Computed values

Within r2SCAN, B2 HfPt (Pm-3m) is found to have a pressure dependence ∂νi/∂P of the highest-frequency vibration of 2.2 cm-1/GPa, a Gruneisen parameter of the highest phonon mode of 4.10, a lowest mode Grüneisen parameter γi, excluding modes below 50 cm-1 of 4.1 and a B of 192 GPa.
Within r2SCAN, YCr4Fe8 (I4/mmm) is found to have an Y magnetic moment of -0.30 μB and a Cr magnetic moment of -0.59 μB.
P-type carriers in Hg2ZnS3 (Cmc21) was studied in r2SCAN with spin–orbit coupling (remark: The undoped crystal's own electrons and holes change the coefficient by 10 μV/K or more up to 10¹⁸ per cm³ at 600 K and up to 10¹⁹ at 900 K, and the second set's often at heavier doping and lower temperature too. Those values, of which some even have their sign reversed, hang on the gap, and on giving electrons and holes the same relaxation time. r2SCAN usually makes a gap too narrow. HSE06 gives these bands a gap of 1.25 eV), where its largest ratio of power factor to scattering time at 300 K with a thermopower of at least 100 μV/K in magnitude equals 7.7 ×10¹⁰ W/(m K² s).
Within r2SCAN, beta-Zr2N2S is found to have a BTE-calculated LTC along the a axis at 300 K using r2SCAN of 22.34 W/(m·K), a r2SCAN lattice thermal conductivity κL in the b direction at 300 K from the phonon Boltzmann equation of 22.34 W/(m·K), a phonon thermal conductivity along the c axis at 300 K from r2SCAN Boltzmann transport calculations of 11.65 W/(m·K), a phonon mean free path at which the normalized cumulative κL reaches 0.5 (BTE with r2SCAN, T = 300 K) of 36.8 nm, a Tr(κL)/3 of the isotopically pure material at 300 K (BTE, r2SCAN functional) of 19.65 W/(m·K) and a 4-phonon to total scattering rate ratio for heat-carrying modes (phonon BTE, r2SCAN, 300 K) of 2.8 %.
Within r2SCAN, PdPtSn2 (P21/m) is found to have an electric field gradient Vzz at Pd of 5.90 ×10²¹ V/m², a (Vxx − Vyy)/Vzz at the Pd site of 0.41, a Pd NQCC (absolute value) of 94.2 MHz and a Pd NQR frequency ν_NQR (highest line) of 27.4 MHz.
PdCu2Au (Fm-3m) was studied in r2SCAN, where its unscreened Drude ħω_p equals 6.65 eV, its plasmonic FOM (−Re ε/Im ε) at 633 nm equals 0.67, its opaque-surface solar absorptance α_sol equals 30 %, its visible light transmittance of a 10 nm film equals 32 % and its average imaginary part of the interband relative permittivity (800–2500 nm) equals 26.
MgZn2O3 (Imm2) was studied in r2SCAN, where its pressure dependence ∂νi/∂P of the highest-frequency vibration equals 7.2 cm-1/GPa, its Gruneisen parameter of the highest phonon mode equals 1.85, its lowest mode Grüneisen parameter γi, excluding modes below 50 cm-1 equals -0.8 and its B equals 141 GPa.
Ba2RuF8 (C2/m) was studied in r2SCAN shifted to the HSE06 gap, where its index of refraction for b-polarized light (589 nm) equals 1.52, its principal refractive index at 589 nm (axis inclined 48° to c) equals 1.55 and its refractive index n at 28° from [100] (λ = 589 nm) equals 1.59.
A magnesium-for-yttrium substitution in YIn3S6 (P21/m) (in the growth that favours it most) was studied in r2SCAN with HSE06 band edges, where its ΔEf(q = +1) with the Fermi energy at the VBM equals 0.25 eV, its ΔEf(q = 0) with the Fermi energy at the VBM equals 1.48 eV and its ΔEf(q = -1) with the Fermi energy at the VBM equals 2.07 eV.
Within r2SCAN, LuCu6O8 (Fm-3m) is found to have a net spin moment of 0.06 Bohr magnetons per atom.
Within r2SCAN with spin–orbit coupling, mobile electrons in Ba4AgSb3O12 (Im-3m) (remark: The undoped crystal's own electrons and holes change the coefficient by 10 μV/K or more up to 10¹⁸ per cm³ at 600 K and up to 10¹⁹ at 900 K, and the second set's often at heavier doping and lower temperature too. Those values hang on the gap, and on giving electrons and holes the same relaxation time. r2SCAN usually makes a gap too narrow. HSE06 gives these bands a gap of 1.23 eV) is found to have a maximum power factor per unit relaxation time (PF/τ) at 300 K of 2.1 ×10¹⁰ W/(m K² s), a maximum power factor per unit relaxation time (PF/τ) at 600 K of 5.9 ×10¹⁰ W/(m K² s) and a maximum power factor per unit relaxation time (PF/τ) at 900 K of 10 ×10¹⁰ W/(m K² s).
Within r2SCAN, LaPd2AlSn (P4/nmm) is found to have a reflectance (λ = 450 nm) of 39 %, a reflectance (λ = 550 nm) of 58 %, a reflectance (λ = 633 nm) of 66 % and a reflectance (λ = 650 nm) of 67 %.
NaP4N7 (Pmn21) was studied in HSE06, where its calculated bandgap energy equals 5.80 eV.
Within SG4, In2GeTe (I-42d) (-0.8% biaxial strain in the (001) plane) is found to have a frequency of the lowest Γ-point optical mode (negative values denote imaginary frequencies) of 33.70 cm-1.
Mg5S4Te (I-4m2) (+0.75% biaxial strain in the (001) plane) was studied in SevenNet-0 (machine-learned potential), where its volume per atom equals 25.2 Å³ per atom.
Within r2SCAN+rVV10, C6H16Cl2GeP2 (C2/c) is found to have an enthalpy of formation of -0.30 eV/atom.
Sr2YScPd4Zn4 (C2/m) was studied in r2SCAN, where its volume per atom equals 21.5 Å³ per atom.
Within r2SCAN+rVV10 with HSE06 band edges, the rhombohedral sodium lutetium sulfide (0001)/trigonal tin diselenide (0001) heterointerface is found to have a valence-band offset (NaLuS2 minus SnSe2) of 0.839 eV and a conduction-band offset (NaLuS2 minus SnSe2) of 2.82 eV.
CoPtP (P4/nmm) was studied in r2SCAN, where its orbital-resolved DOS at EF for Co 3d (eV⁻¹ per Co atom) equals 0.50, its orbital-resolved DOS at EF for Pt 5d (eV⁻¹ per Pt atom) equals 0.074 and its orbital-resolved DOS at EF for P 3p (eV⁻¹ per P atom) equals 0.096.
HfTiNbAu (P4mm) was studied in r2SCAN, where its orbital-resolved DOS at EF for Hf 5d (eV⁻¹ per Hf atom) equals 0.84, its orbital-resolved DOS at EF for Ti 3d (eV⁻¹ per Ti atom) equals 1.29, its orbital-resolved DOS at EF for Nb 4d (eV⁻¹ per Nb atom) equals 0.92 and its orbital-resolved DOS at EF for Au 5d (eV⁻¹ per Au atom) equals 0.16.
Within HSE06, Ba2Sc2Bi2S (I4/mmm) is found to have a calculated bandgap energy of 0.00 eV.
Within r2SCAN, Fe3PbSn2 (P6/mmm) (remark: not the ground state; doubtful) is found to have a volume per atom of 18.9 Å³ per atom.
Within B3LYP, β-SrCN2 (on the r2SCAN structure) is found to have a calculated bandgap energy of 4.68 eV.
ZrTiSe2S2 (P2/m) (-0.75% biaxial strain in the (100) plane) was studied in optB88-vdW, where its DOS near EF (about ±0.2 eV) equals 0.088 states/eV per atom.